{"formula": "β-silicon nitride", "sg": "P6_3/m, hexagonal", "case": "substitutional bismuth on the silicon site, in the growth that favours it most", "xc": "r2SCAN with HSE06 band edges", "formation energy for E_F in the middle of the band gap [eV]": 5.95}
{"formula": "rhombohedral indium(III) bromide (InBr3)", "sg": "R-3, rhombohedral", "case": "copper interstitial, in the growth that favours it most", "xc": "r2SCAN+rVV10 with HSE06 band edges", "remark": "further charges may be stable", "formation energy for E_F in the middle of the band gap [eV]": 0.21}
{"formula": "orthorhombic ScTeO3F", "sg": "Pnna, orthorhombic", "case": "substitutional nitrogen on the oxygen site, site 8e at 0.05 0.16 0.35, in the growth that favours it most", "xc": "r2SCAN with HSE06 band edges", "formation energy for E_F in the middle of the band gap [eV]": 3.19}
{"formula": "monoclinic ordered ZnTe0.5Se0.5", "sg": "Cm, monoclinic", "case": "hydrogen interstitial, in the growth that favours it most", "xc": "r2SCAN+rVV10 with HSE06 band edges", "formation energy for E_F in the middle of the band gap [eV]": 2.28}
{"formula": "half-Heusler ScPdSb", "sg": "F-43m", "case": "Sc vacancy, in the growth that favours it most", "xc": "r2SCAN with HSE06 band edges", "remark": "further charges may be stable", "formation energy for E_F in the middle of the band gap [eV]": 0.48}
{"formula": "rhombohedral barium bismuthate", "case": "substitutional chlorine on the oxygen site, in the growth that favours it most", "xc": "r2SCAN with HSE06 band edges", "remark": "further charges may be stable", "formation energy for E_F in the middle of the band gap [eV]": 2.47}
{"formula": "orthorhombic Bi2CaBa2", "sg": "Cmc2_1, orthorhombic", "case": "substitutional oxygen on the bismuth site, site 4a at 0 0.18 0.74, in the growth that favours it most", "xc": "r2SCAN+rVV10 with HSE06 band edges", "formation energy for E_F in the middle of the band gap [eV]": 1.91}
{"formula": "LaAgOTe", "sg": "P4/nmm", "case": "Ag vacancy, in the growth that favours it most", "xc": "r2SCAN with HSE06 band edges", "formation energy for E_F in the middle of the band gap [eV]": -0.57}
{"formula": "rhombohedral LuBiB2O6", "sg": "R-3, rhombohedral", "case": "substitutional nitrogen on the oxygen site, in the growth that favours it most", "xc": "r2SCAN with HSE06 band edges", "remark": "further charges may be stable", "formation energy for E_F in the middle of the band gap [eV]": 2.61}
{"formula": "orthorhombic LiZn(CO3)(OH)", "sg": "Pmn2_1, orthorhombic", "case": "oxygen interstitial, in the growth that favours it most", "xc": "r2SCAN with HSE06 band edges", "formation energy for E_F in the middle of the band gap [eV]": 2.58}
{"formula": "orthorhombic GaMg2PN4", "sg": "Pmn2_1, orthorhombic", "case": "substitutional zinc on the gallium site, in the growth that favours it most", "xc": "r2SCAN with HSE06 band edges", "remark": "further charges may be stable", "formation energy for E_F in the middle of the band gap [eV]": 0.77}
{"formula": "BaCuScS3", "sg": "Cmcm", "case": "Cu vacancy, in the growth that favours it most", "xc": "r2SCAN with HSE06 band edges", "formation energy for E_F in the middle of the band gap [eV]": -0.05}
{"formula": "monoclinic Zn3SeS2", "sg": "Cc, monoclinic", "case": "selenium interstitial, in the growth that favours it most", "xc": "r2SCAN with HSE06 band edges", "formation energy for E_F in the middle of the band gap [eV]": 2.90}
{"formula": "Ca5Al2Sb6", "sg": "Pbam", "case": "Al vacancy, in the growth that favours it most", "xc": "r2SCAN+rVV10 with HSE06 band edges", "formation energy for E_F in the middle of the band gap [eV]": 0.82}
{"formula": "rhombohedral CuGeAsS", "sg": "R3m, rhombohedral", "case": "missing sulfur atom, in the growth that favours it most", "xc": "r2SCAN with HSE06 band edges", "remark": "further charges may be stable", "formation energy for E_F in the middle of the band gap [eV]": 0.74}
{"formula": "orthorhombic ordered Mg0.25Cd0.75Te", "sg": "Amm2, orthorhombic", "case": "missing magnesium atom, in the growth that favours it most", "xc": "r2SCAN+rVV10 with HSE06 band edges", "remark": "further charges may be stable", "formation energy for E_F in the middle of the band gap [eV]": 1.26}